Computed values

r²SCAN+U and HSE06 run on La4V5Si4O22 [P-1] finished: strongest infrared line wavenumber = 405 cm⁻¹, integrated molar absorption coefficient of the strongest IR band = 2334 km/mol, total infrared intensity = 38806 km/mol, highest LO frequency of the IR-active modes = 1179 cm⁻¹
DFT-r2SCAN run on SrPdP2O7 [Imma] finished: strongest infrared line wavenumber = 985 cm⁻¹, integrated molar absorption coefficient of the strongest IR band = 1651 km/mol, total infrared intensity = 6653 km/mol, highest LO frequency of the IR-active modes = 1262 cm⁻¹